Simulation summary

| formula | symmetry | case | theory | result |
|---|---|---|---|---|
| rhombohedral BTO | - | ruthenium incorporated on the titanium sublattice (Ru_{Ti}) | DFT-HSE06 | charge-state transition level (+3/+2) referenced to the VBM 0.25 eV; charge-state transition level (+3/+2) under the CBM 3.95 eV; charge-state transition level (+2/+1) referenced to the VBM 0.59 eV; charge-state transition level (+2/+1) under the CBM 3.62 eV; charge-state transition level (+1/0) referenced to the VBM 1.97 eV; charge-state transition level (+1/0) under the CBM 2.23 eV |
| CdBeTe2 | I-42d | Te on Cd's site | DD-RSH-CAM | charge-state transition level (−1/−2) referenced to the VBM 2.05 eV; charge-state transition level (−1/−2) under the CBM 0.96 eV |